Computed values

## SrNi$_2$(AsO$_4$)$_2$·2H$_2$O [No. 12]
r2SCAN+U results
electron density of states mass: 0.43 m_e
effective density of conduction states at 300 K: 7.2e+18 per cm³
distance to the next conduction band of its spin: 0.27 eV
hole mass: 4.7 m_e
hole density of states mass: 3.8 m_e
effective density of valence states at 300 K: 1.8e+20 per cm³

## CmO(OH) [No. 11]
r²SCAN results
electron density of states mass: 0.45 m_e
effective density of conduction states at 300 K: 7.7e+18 per cm³
distance to the next conduction band of its spin: 0.95 eV
hole mass: 7.8 m_e
hole density of states mass: 26 m_e
effective density of valence states at 300 K: 3.4e+21 per cm³

## C10H10F3NO7 [P-1]
r2SCAN+rVV10 results
electron density of states mass: 15 m_e
effective density of conduction states at 300 K: 1.4e+21 per cm³
distance to the next conduction band: 0.00 eV
hole mass: 18 m_e
hole density of states mass: 14 m_e
effective density of valence states at 300 K: 1.3e+21 per cm³

## LaAgZnF6 [P42nm]
r²SCAN results
electron density of states mass: 0.58 m_e
effective density of conduction states at 300 K: 1.1e+19 per cm³
distance to the next conduction band: 1.12 eV
hole mass: 5.7 m_e
hole density of states mass: 23 m_e
effective density of valence states at 300 K: 2.8e+21 per cm³

## K$_2$GaI$_5$ [No. 107]
r2SCAN+rVV10 results
electron density of states mass: 0.52 m_e
effective density of conduction states at 300 K: 9.4e+18 per cm³
distance to the next conduction band: 2.13 eV
hole mass: 1.0 m_e
hole density of states mass: 3.3 m_e
effective density of valence states at 300 K: 1.5e+20 per cm³

## C$_2$H$_5$O$_3$Re [No. 14]
r2SCAN+rVV10 results
electron density of states mass: 14 m_e
effective density of conduction states at 300 K: 1.3e+21 per cm³
distance to the next conduction band: 0.00 eV
hole mass: 12 m_e
hole density of states mass: 11 m_e
effective density of valence states at 300 K: 8.8e+20 per cm³

## Ac$_2$AlVO$_6$ [No. 12]
r2SCAN+U results
electron density of states mass: 3.2 m_e
effective density of conduction states at 300 K: 1.4e+20 per cm³
distance to the next conduction band of its spin: 1.12 eV
hole mass: 12 m_e
hole density of states mass: 12 m_e
effective density of valence states at 300 K: 1e+21 per cm³

## Ho$_3$InS$_6$ [No. 58]
r²SCAN results
electron density of states mass: 0.66 m_e
effective density of conduction states at 300 K: 1.4e+19 per cm³
distance to the next conduction band: 0.00 eV
hole mass: 1.2 m_e
hole density of states mass: 1.3 m_e
effective density of valence states at 300 K: 3.5e+19 per cm³

## CaLa$_2$Se$_4$ [No. 227]
r2SCAN+rVV10 results
electron density of states mass: 1.0 m_e
effective density of conduction states at 300 K: 2.6e+19 per cm³
distance to the next conduction band: 0.00 eV
hole mass: 1.9 m_e
hole density of states mass: 6.0 m_e
effective density of valence states at 300 K: 3.7e+20 per cm³

## LaAsO$_3$ [No. 166]
r2SCAN+rVV10 results
electron density of states mass: 0.89 m_e
effective density of conduction states at 300 K: 2.1e+19 per cm³
distance to the next conduction band: 0.91 eV
hole mass: 5.4 m_e
hole density of states mass: 15 m_e
effective density of valence states at 300 K: 1.4e+21 per cm³

## Cs2NiO2 [I4/mmm]
r2SCAN+U+rVV10 results
electron density of states mass: 22 m_e
effective density of conduction states at 300 K: 2.5e+21 per cm³
distance to the next conduction band of its spin: 0.00 eV
hole mass: 20 m_e
hole density of states mass: 19 m_e
effective density of valence states at 300 K: 2.1e+21 per cm³

## NaCuZrSeS$_2$ [No. 63]
r²SCAN results
electron density of states mass: 2.2 m_e
effective density of conduction states at 300 K: 8.1e+19 per cm³
distance to the next conduction band: 0.00 eV
hole mass: 0.53 m_e
hole density of states mass: 1.6 m_e
effective density of valence states at 300 K: 4.9e+19 per cm³